DFT results

formula, symmetry, method, energy above hull [meV/atom], density [g/cm³], formation energy with spin-orbit coupling [eV/atom]
FrTlCl3, "Fm-3m, no. 225", r2SCAN+rVV10, 5, 5.21, -1.578